## zinc blende SiGe, arsenic–phosphorus defect pair (As$_{\mathrm{Si}}$–P$_{\mathrm{Si}}$), an ordered alloy
hybrid DFT (HSE06) results
remark: As_Si–P_Si can rearrange into a lower defect; P_Si(+1) can rearrange into a lower defect
binding energy (positive if they attract) (Fermi level at the valence band's top): -0.28 eV
binding energy (positive if they attract) (Fermi level at mid-gap): -0.28 eV

## C (space group Fd-3m), nitrogen–carbon defect pair (N$_{\mathrm{C}}$–C$_{\mathrm{i}}$)
hybrid DFT (HSE06) results
binding energy (positive if they attract) (Fermi level at the valence band's top): 1.81 eV
binding energy (positive if they attract) (Fermi level at mid-gap): 4.84 eV
binding energy (positive if they attract) (Fermi level at the conduction band's bottom): 5.08 eV
binding energy (positive if they attract) (between neutral defects): 5.62 eV

## monoclinic Ga$_2$O$_3$, carbon–hafnium defect pair (C$_{\mathrm{O}}$–Hf$_{\mathrm{Ga}}$)
hybrid DFT (HSE06) results
remark: the host may rearrange around C_O–Hf_Ga(+2)
binding energy (positive if they attract) (C_O(+1) + Hf_Ga(+1) → C_O–Hf_Ga(+2)): -0.46 eV

## α-quartz SiO$_2$ (space group P3$_2$21), phosphorus–fluorine defect pair (P$_{\mathrm{Si}}$–F$_{\mathrm{i}}$)
PBE0 results
remark: F_i can rearrange into a lower defect
binding energy (positive if they attract) (P_Si(+1) + F_i(0) → P_Si–F_i(+1)): 0.03 eV